Calculated properties

compound  space group  method  formation energy [eV/atom]
C14H9Cl2NO  #4  r²SCAN+rVV10  -0.09
Hf4GaC2Sb  P-6m2  DFT-r2SCAN  -0.82
Lu2NaCsTe4  #63  r²SCAN+rVV10  -1.37
UPdNiO6  #102  r²SCAN+U  -1.86
PtPdP  #62  DFT-r2SCAN  -0.43
BaBi2S6  P-31m  DFT-PBEsol  -0.33
Ti5O8  #1  r²SCAN+U  -3.16
VCdTl2F6  #225  r²SCAN+U  -2.44
Sn2CdAs2  #166  DFT (LDA)  -0.04
CuGaSeS  I212121  r²SCAN+rVV10  -0.63
Na3CeTh2Te6  C2/m  r²SCAN+rVV10  -1.38
InTi3B4  #47  DFT-r2SCAN  -0.82